Crystal; Space group; Case; Functional; Remark; Result
orthorhombic TlCuThSe3; #63; Nb replacing Th; r²SCAN+rVV10 with HSE06 band edges; -; "zero-phonon line (ZPL) for hole capture at q = -1 1.28 eV; reorganisation energy λ for hole capture by a centre of charge -1 0.26 eV; average phonon energy for hole capture in charge state -1 21 meV; lower limit on the Huang–Rhys factor for hole capture by a center of charge -1 12.4; classical barrier for nonradiative hole capture in charge state -1 1.00 eV; photoluminescence peak energy for radiative recombination of a valence-band hole with the defect in charge state -1 1.02 eV"
monoclinic Na3Cd2AsO6; #12; vacant As site; r²SCAN with HSE06 band edges; -; "ZPL energy for electron capture by the 0 charge state 1.49 eV; relaxation energy for electron capture in charge state 0 0.63 eV; mean phonon energy of the q → q − 1 electron-capture transition with q = 0 44 meV; lower limit of the Huang-Rhys parameter for electron capture at q = 0 14.3; classical nonradiative multiphonon (NMP) barrier for electron capture in charge state 0 0.30 eV; luminescence peak if a centre of charge 0 captures an electron radiatively 0.86 eV"
γ-Si3N4; Fd-3m; P on N's site; r²SCAN with HSE06 band edges; further charges may be stable; "ZPL energy for electron capture by the +1 charge state 2.97 eV; relaxation energy for electron capture in charge state +1 0.70 eV; mean phonon energy of the q → q − 1 electron-capture transition with q = +1 92 meV; lower limit of the Huang-Rhys parameter for electron capture at q = +1 7.6; classical nonradiative multiphonon (NMP) barrier for electron capture in charge state +1 1.83 eV; luminescence peak if a centre of charge +1 captures an electron radiatively 2.27 eV"
beta-ZnC2O4; -; Cl replacing O, Wyckoff 4e, x = 0.2, y = 0.2, z = 0.82; r²SCAN with HSE06 band edges; -; "zero-phonon line (ZPL) for hole capture at q = 0 3.10 eV; reorganisation energy λ for hole capture by a centre of charge 0 1.19 eV; average phonon energy for hole capture in charge state 0 140 meV; classical barrier for nonradiative hole capture in charge state 0 0.77 eV; photoluminescence peak energy for radiative recombination of a valence-band hole with the defect in charge state 0 1.91 eV"
orthorhombic Ba2SiO4; Pnma; interstitial Ba; hybrid DFT (HSE06); further charges may be stable; "zero-phonon line (ZPL) for hole capture at q = +1 4.95 eV; reorganisation energy λ for hole capture by a centre of charge +1 1.08 eV; photoluminescence peak energy for radiative recombination of a valence-band hole with the defect in charge state +1 3.87 eV; full width at half maximum of the emission band at 300 K for hole capture at charge +1 0.61 eV"
orthorhombic Si2(CN2)N2; #41; Si interstitial; r²SCAN with HSE06 band edges; further charges may be stable; "zero-phonon line (ZPL) for hole capture at q = -1 3.24 eV; reorganisation energy λ for hole capture by a centre of charge -1 0.94 eV; photoluminescence peak energy for radiative recombination of a valence-band hole with the defect in charge state -1 2.30 eV; full width at half maximum of the emission band at 300 K for hole capture at charge -1 0.67 eV"
monoclinic HfMo2O8; #15; vacant O site, 8f (0.13, 0.46, 0.66); r²SCAN with HSE06 band edges; further charges may be stable; "zero-phonon line (ZPL) for hole capture at q = +1 2.43 eV; reorganisation energy λ for hole capture by a centre of charge +1 0.95 eV; average phonon energy for hole capture in charge state +1 80 meV; lower limit on the Huang–Rhys factor for hole capture by a center of charge +1 11.9; classical barrier for nonradiative hole capture in charge state +1 0.57 eV; photoluminescence peak energy for radiative recombination of a valence-band hole with the defect in charge state +1 1.47 eV"
rhombohedral LuBi(BO3)2; #148; Bi-on-Lu antisite; r²SCAN with HSE06 band edges; further charges may be stable; "zero-phonon line (ZPL) for hole capture at q = -4 3.61 eV; reorganisation energy λ for hole capture by a centre of charge -4 1.52 eV; average phonon energy for hole capture in charge state -4 31 meV; classical barrier for nonradiative hole capture in charge state -4 0.72 eV; photoluminescence peak energy for radiative recombination of a valence-band hole with the defect in charge state -4 2.09 eV; full width at half maximum of the emission band at 300 K for hole capture at charge -4 0.70 eV"
hexagonal BaAl(BO3)F2; #190; Be replacing B; r²SCAN with HSE06 band edges; further charges may be stable; "ZPL energy for electron capture by the 0 charge state 6.67 eV; relaxation energy for electron capture in charge state 0 1.40 eV; mean phonon energy of the q → q − 1 electron-capture transition with q = 0 64 meV; lower limit of the Huang-Rhys parameter for electron capture at q = 0 21.9; classical nonradiative multiphonon (NMP) barrier for electron capture in charge state 0 4.96 eV; luminescence peak if a centre of charge 0 captures an electron radiatively 5.27 eV"
triclinic Ag3Cu3P2S8; #1; Cd replacing Ag, crystallographic site 1a located at 0.01, 0.47, 0.74; r²SCAN with HSE06 band edges; further charges may be stable; "zero-phonon line (ZPL) for hole capture at q = -1 1.88 eV; reorganisation energy λ for hole capture by a centre of charge -1 0.53 eV; average phonon energy for hole capture in charge state -1 28 meV; lower limit on the Huang–Rhys factor for hole capture by a center of charge -1 18.9; classical barrier for nonradiative hole capture in charge state -1 0.85 eV; photoluminescence peak energy for radiative recombination of a valence-band hole with the defect in charge state -1 1.34 eV"
zinc-blende GaAs; #216; W interstitial; DD-RSH-CAM; -; "ZPL energy for electron capture by the +2 charge state 0.98 eV; relaxation energy for electron capture in charge state +2 0.12 eV; mean phonon energy of the q → q − 1 electron-capture transition with q = +2 25 meV; lower limit of the Huang-Rhys parameter for electron capture at q = +2 4.9; classical nonradiative multiphonon (NMP) barrier for electron capture in charge state +2 1.53 eV; luminescence peak if a centre of charge +2 captures an electron radiatively 0.86 eV"
tetragonal Ag2HgSiS4; #121; vacant Si site; r²SCAN with HSE06 band edges; -; "zero-phonon line (ZPL) for hole capture at q = -1 1.06 eV; reorganisation energy λ for hole capture by a centre of charge -1 0.46 eV; photoluminescence peak energy for radiative recombination of a valence-band hole with the defect in charge state -1 0.59 eV; full width at half maximum of the emission band at 300 K for hole capture at charge -1 0.37 eV"
tetragonal NaLi2CuBr4; #121; vacant Li site; r²SCAN+rVV10 with HSE06 band edges; further charges may be stable; "ZPL energy for electron capture by the 0 charge state 2.73 eV; relaxation energy for electron capture in charge state 0 0.39 eV; mean phonon energy of the q → q − 1 electron-capture transition with q = 0 33 meV; lower limit of the Huang-Rhys parameter for electron capture at q = 0 11.9; classical nonradiative multiphonon (NMP) barrier for electron capture in charge state 0 3.52 eV; luminescence peak if a centre of charge 0 captures an electron radiatively 2.34 eV"
rhombohedral SmOF; -; O-on-F antisite; r²SCAN with HSE06 band edges; -; "ZPL energy for electron capture by the 0 charge state 5.12 eV; relaxation energy for electron capture in charge state 0 1.29 eV; mean phonon energy of the q → q − 1 electron-capture transition with q = 0 42 meV; lower limit of the Huang-Rhys parameter for electron capture at q = 0 30.5; classical nonradiative multiphonon (NMP) barrier for electron capture in charge state 0 2.82 eV; luminescence peak if a centre of charge 0 captures an electron radiatively 3.82 eV"
rhombohedral Ba3Lu4O9; #155; Lu-on-Ba antisite, crystallographic site 3a located at 0, 0, 0; r²SCAN with HSE06 band edges; "The perfect crystal gains by a distortion that a defect or a carrier set off in another calculation, so it is probably unstable at 0 K, and these numbers are for the undistorted form; From another starting structure this defect rearranged the whole cell, so a lower form exists, its energies are upper limits, and its levels may be wrong"; "zero-phonon line (ZPL) for hole capture at q = 0 4.08 eV; reorganisation energy λ for hole capture by a centre of charge 0 0.55 eV; average phonon energy for hole capture in charge state 0 45 meV; lower limit on the Huang–Rhys factor for hole capture by a center of charge 0 12.3; classical barrier for nonradiative hole capture in charge state 0 5.65 eV; photoluminescence peak energy for radiative recombination of a valence-band hole with the defect in charge state 0 3.53 eV"
orthorhombic Li4Ca(BO3)2; #58; F replacing O, Wyckoff site 4g, x = 0.25, y = 0.86, z = 0; r²SCAN with HSE06 band edges; further charges may be stable; "zero-phonon line (ZPL) for hole capture at q = -1 4.77 eV; reorganisation energy λ for hole capture by a centre of charge -1 2.58 eV; average phonon energy for hole capture in charge state -1 82 meV; lower limit on the Huang–Rhys factor for hole capture by a center of charge -1 31.4; classical barrier for nonradiative hole capture in charge state -1 0.47 eV; photoluminescence peak energy for radiative recombination of a valence-band hole with the defect in charge state -1 2.20 eV"
cubic Li3TlTiS4; #215; Ti-on-Li antisite; r²SCAN+rVV10 with HSE06 band edges; -; "zero-phonon line (ZPL) for hole capture at q = 0 2.61 eV; reorganisation energy λ for hole capture by a centre of charge 0 0.27 eV; average phonon energy for hole capture in charge state 0 49 meV; lower limit on the Huang–Rhys factor for hole capture by a center of charge 0 5.6; classical barrier for nonradiative hole capture in charge state 0 5.00 eV; photoluminescence peak energy for radiative recombination of a valence-band hole with the defect in charge state 0 2.33 eV"
monoclinic Ba2GeO4; #14; F replacing O, Wyckoff 4e, x = 0.3, y = 0.51, z = 0.07; r²SCAN with HSE06 band edges; -; "zero-phonon line (ZPL) for hole capture at q = -1 3.43 eV; reorganisation energy λ for hole capture by a centre of charge -1 1.52 eV; photoluminescence peak energy for radiative recombination of a valence-band hole with the defect in charge state -1 1.91 eV; full width at half maximum of the emission band at 300 K for hole capture at charge -1 0.73 eV"
rhombohedral Ba2SeS; #166; vacant Se site; r²SCAN+rVV10 with HSE06 band edges; further charges may be stable; "zero-phonon line (ZPL) for hole capture at q = +1 1.65 eV; reorganisation energy λ for hole capture by a centre of charge +1 0.61 eV; average phonon energy for hole capture in charge state +1 17 meV; lower limit on the Huang–Rhys factor for hole capture by a center of charge +1 36.5; classical barrier for nonradiative hole capture in charge state +1 0.44 eV; photoluminescence peak energy for radiative recombination of a valence-band hole with the defect in charge state +1 1.04 eV"
3C-SiC; F-43m; Ru on Si's site; hybrid DFT (HSE06); -; "ZPL energy for electron capture by the +1 charge state 1.43 eV; relaxation energy for electron capture in charge state +1 0.24 eV; mean phonon energy of the q → q − 1 electron-capture transition with q = +1 91 meV; lower limit of the Huang-Rhys parameter for electron capture at q = +1 2.7; classical nonradiative multiphonon (NMP) barrier for electron capture in charge state +1 1.46 eV; luminescence peak if a centre of charge +1 captures an electron radiatively 1.19 eV"
alpha-Zn2V2O7; -; vanadium-on-Zn antisite; r²SCAN with HSE06 band edges; -; "zero-phonon line (ZPL) for hole capture at q = +1 2.05 eV; reorganisation energy λ for hole capture by a centre of charge +1 0.62 eV; average phonon energy for hole capture in charge state +1 96 meV; lower limit on the Huang–Rhys factor for hole capture by a center of charge +1 6.4; photoluminescence peak energy for radiative recombination of a valence-band hole with the defect in charge state +1 1.43 eV"
triclinic C21H14BrClN2; #2; vacant H site, 2i site at (0.3, 0.9, 0.09); r²SCAN+rVV10 with HSE06 band edges; further charges may be stable; "zero-phonon line (ZPL) for hole capture at q = -1 3.21 eV; reorganisation energy λ for hole capture by a centre of charge -1 0.50 eV; average phonon energy for hole capture in charge state -1 104 meV; classical barrier for nonradiative hole capture in charge state -1 3.68 eV; photoluminescence peak energy for radiative recombination of a valence-band hole with the defect in charge state -1 2.71 eV; full width at half maximum of the emission band at 300 K for hole capture at charge -1 0.55 eV"
Na4CdU3N8; R-3m; U on Cd's site; r²SCAN with HSE06 band edges; Its formation energy is below zero at every Fermi level, so either the crystal takes up this defect in bulk, or a competing phase that would limit it isn't listed; ZPL energy for electron capture by the +1 charge state 1.14 eV
orthorhombic YGaS3; #40; Mg replacing Y; r²SCAN+rVV10 with HSE06 band edges; -; "ZPL energy for electron capture by the 0 charge state 2.14 eV; relaxation energy for electron capture in charge state 0 0.68 eV; mean phonon energy of the q → q − 1 electron-capture transition with q = 0 28 meV; lower limit of the Huang-Rhys parameter for electron capture at q = 0 23.9; classical nonradiative multiphonon (NMP) barrier for electron capture in charge state 0 0.78 eV; luminescence peak if a centre of charge 0 captures an electron radiatively 1.46 eV"